| formula | space group | theory | result |
|---|---|---|---|
| orthorhombic CaSc4O6 | Cmcm | r²SCAN | shear modulus 83 GPa; Young's modulus E 213 GPa |
| triclinic Pd13Cu2 | P-1 | r²SCAN | shear modulus 54.1 GPa; Young's modulus E 148 GPa; lateral contraction ratio ν 0.36; ρ 11.5 g cm⁻³; modulus of hydrostatic compression 181 GPa; AU 1.0 |
| schreibersite (Fe3P) | - | r²SCAN | shear modulus 74 GPa; Young's modulus E 194 GPa |
| monoclinic Li2Al2GeTe6 | C2 | r2SCAN+rVV10 | shear modulus 14 GPa; Young's modulus E 35 GPa |